We ran r²SCAN on CaNiAl6 [P4/mmm] and found that its ε″ (interband, 0.5 eV) is 60, its ε″ (interband, 0.75 eV) is 26, its ε″ (interband, 1 eV) is 20, its ε″ (interband, 1.25 eV) is 18, its ε″ (interband, 1.5 eV) is 20 and its ε″ (interband, 2 eV) is 19.

We ran r²SCAN on Al5Sr4 [P6_3/mmc] and found that its ε″ (interband, 3 eV) is 12 and its ε″ (interband, 5 eV) is 4.2.

We ran r²SCAN on AlGa3PdNi3 [R3] and found that its ε″ (interband, 0.5 eV) is 37, its ε″ (interband, 0.75 eV) is 53, its ε″ (interband, 1 eV) is 34, its ε″ (interband, 1.25 eV) is 30, its ε″ (interband, 1.5 eV) is 27 and its ε″ (interband, 2 eV) is 21.

We ran r²SCAN on AlPtCa [Pnma] and found that its ε″ (interband, 0.5 eV) is 67, its ε″ (interband, 0.75 eV) is 44, its ε″ (interband, 1 eV) is 35, its ε″ (interband, 1.25 eV) is 25, its ε″ (interband, 1.5 eV) is 19 and its ε″ (interband, 2 eV) is 12.

We ran r²SCAN on ZnRuCa [Imma] and found that its ε″ (interband, 0.5 eV) is 44, its ε″ (interband, 0.75 eV) is 44, its ε″ (interband, 1 eV) is 41, its ε″ (interband, 1.25 eV) is 31, its ε″ (interband, 1.5 eV) is 21 and its ε″ (interband, 2 eV) is 19.

We ran r²SCAN on DyPt2Si2 [P4/nmm] and found that its ε″ (interband, 0.5 eV) is 42, its ε″ (interband, 0.75 eV) is 22, its ε″ (interband, 1 eV) is 18, its ε″ (interband, 1.25 eV) is 19, its ε″ (interband, 1.5 eV) is 17 and its ε″ (interband, 2 eV) is 10.

We ran r²SCAN+rVV10 on VNiTe [P-3m1] and found that its ε″ (interband, 3 eV) is 10 and its ε″ (interband, 5 eV) is 7.6.

When Pd2NiCr [P4/mmm] is calculated with r²SCAN, the ε″ (interband, 0.5 eV) is 110, the ε″ (interband, 0.75 eV) is 54, the ε″ (interband, 1 eV) is 34, the ε″ (interband, 1.25 eV) is 24, the ε″ (interband, 1.5 eV) is 18 and the ε″ (interband, 2 eV) is 15.

We ran r²SCAN on SnZn3Mg2 [P6_3/mmc] and found that its ε″ (interband, 0.5 eV) is 42, its ε″ (interband, 0.75 eV) is 48, its ε″ (interband, 1 eV) is 31, its ε″ (interband, 1.25 eV) is 36, its ε″ (interband, 1.5 eV) is 40 and its ε″ (interband, 2 eV) is 33.

When ordered Zr0.5Ti1.5CS [P3m1] is calculated with r²SCAN, the ε″ (interband, 0.5 eV) is 58, the ε″ (interband, 0.75 eV) is 48, the ε″ (interband, 1 eV) is 36, the ε″ (interband, 1.25 eV) is 27, the ε″ (interband, 1.5 eV) is 17 and the ε″ (interband, 2 eV) is 13.

We ran r²SCAN on Al2InRhSc3Ge2 [Amm2] and found that its ε″ (interband, 3 eV) is 17 and its ε″ (interband, 5 eV) is 9.7.

When ZnPtSr2 [Amm2] is calculated with r²SCAN, the ε″ (interband, 0.5 eV) is 36, the ε″ (interband, 0.75 eV) is 36, the ε″ (interband, 1 eV) is 22, the ε″ (interband, 1.25 eV) is 18, the ε″ (interband, 1.5 eV) is 14 and the ε″ (interband, 2 eV) is 12.

When InIrHo [P-62m] is calculated with r²SCAN, the ε″ (interband, 3 eV) is 17 and the ε″ (interband, 5 eV) is 8.2.

When BiLa2As [P6_3/mmc] is calculated with r²SCAN+rVV10, the ε″ (interband, 3 eV) is 9.3 and the ε″ (interband, 5 eV) is 8.8.

We ran r²SCAN on TbLiGe [P-62m] and found that its ε″ (interband, 0.5 eV) is 14, its ε″ (interband, 0.75 eV) is 9.3, its ε″ (interband, 1 eV) is 10, its ε″ (interband, 1.25 eV) is 14, its ε″ (interband, 1.5 eV) is 16 and its ε″ (interband, 2 eV) is 21.

We ran r²SCAN on MnTiC [P-62m] and found that its ε″ (interband, 3 eV) is 29 and its ε″ (interband, 5 eV) is 10.